{"compound": "LuAg3Te3", "space_group": "#148", "system": "bands: hse06, direction: fastest, kelvin: 300, field: 100, length: 50", "method": "ensemble Monte Carlo (on r2SCAN's valleys corrected by HSE06)", "electron vd,max [10⁷ cm/s]": 0.90, "applied field needed to bring electrons to 90% of their highest drift velocity [kV/cm]": 10, "field strength at which the electron drift velocity vd peaks [kV/cm]": 13, "drop in electron drift velocity from its peak to its value at twice the peak field [%]": 45, "electron drift velocity under an applied field of 100 kV/cm [10⁷ cm/s]": 0.21, "average carrier energy for electrons under a 100 kV/cm applied field [eV]": 0.392}